At the r²SCAN level, AcH2F (space group P6_3/mmc, No. 194) shows an E_above_hull of 35 meV/atom, a cohesion energy of 4.21 eV per atom, a mass per unit volume of 6.93 g/cm3 and a ΔEf with SOC of -1.937 eV per atom.